DFT results

With vdW-DF-cx, we obtain for Al$_{3}$GaPNAs$_{2}$ [Amm2] a unit cell volume of 310.2 Å³ and a number of atoms in the cell of 16. With MS-PBEl, we obtain for CaAgAs [P6$_{3}$mc] (remark: doubtful: this method may have relaxed the cell to another structure than the given one) a unit cell volume (Z = 2) of 137.3 Å³. With DFT-r2SCAN, we obtain for TiGe [P6$_{3}$/mmc] a unit cell volume (Z = 2) of 85.31 Å³. With PET-MAD-S 1.6+D3(BJ) (machine-learned potential), we obtain for Li2CaBr4 [C2/m] a unit cell volume of 385.0 Å³ and a number of formula units Z of 2. With DFT-r2SCAN, we obtain for Zr$_{3}$CoCu$_{2}$ [Cmmm] a unit cell volume of 205.1 Å³ and a number of atoms in the cell of 12. With DFT-PBEsol, we obtain for B$_{6}$P$_{5}$Sb [Cm] a unit cell volume of 300.6 Å³ and a number of atoms in the cell of 24. With vdW-DF, we obtain for barium diiodide (BaI$_{2}$) [I4/mmm] a unit cell volume (Z = 2) of 292.4 Å³. With optB88-vdW, we obtain for GeBiGaSe$_{4}$ [I-4m2] a unit cell volume (Z = 2) of 377.5 Å³. With PBEsol+D3(BJ), we obtain for GaB3N2P2 [Pmm2] a unit cell volume of 98.97 Å³ and a number of formula units Z of 1. With PET-MAD-S 1.6 (machine-learned potential), we obtain for rock-salt BaTe [Fm-3m] a unit cell volume (8 atoms) of 349.4 Å³. Calculations on Ga$_{2}$SnI$_{6}$ [R3] with HSE06+D3 yield a unit cell volume (hexagonal axes) of 1157 Å³ and a number of formula units Z of 3. Calculations on MgSnSi$_{2}$O$_{7}$ [C2] with r2SCAN+D3(BJ) yield a unit cell volume (Z = 2) of 245.6 Å³. With DFT-r2SCAN, we obtain for Ba(CN)$_{2}$ [P4$_{2}$/nmc] a unit cell volume of 216.4 Å³ and a number of atoms in the cell of 10. With HISS, we obtain for La$_{3}$SbBiAs [C2/c] a unit cell volume (Z = 4) of 808.3 Å³ and a volume per atom of 33.68 Å³. With DFT-r2SCAN, we obtain for Sc$_{6}$ZnTe$_{2}$ [P-62m] a unit cell volume of 200.7 Å³ and a number of formula units Z of 1. Calculations on CaSc$_{3}$O$_{2}$N$_{2}$ [R-3m] with DFT-r2SCAN yield a unit cell volume (hexagonal axes) of 282.2 Å³ and a number of atoms in the cell of 24.